{"compound": "GaMn3Ti4", "space_group": "P4/mmm", "method": "r2SCAN", "450 nm reflectance [%]": 54, "550 nm reflectance [%]": 55, "633 nm reflectance [%]": 54, "650 nm reflectance [%]": 54}